{"compound": "Sr2Pd2Ag", "space_group": "P4/mbm", "method": "LDA", "remark": "doubtful: it includes the strain energy of another functional's geometry", "formation energy from the elements [eV atom⁻¹]": -0.4}
{"compound": "R3m MoS2(0001) on C2/m AlNbO4(001)", "method": "r²SCAN+rVV10 with HSE06 band edges", "VBO (film relative to the substrate) [eV]": 2.57, "CBO (film relative to the substrate) [eV]": -1.14}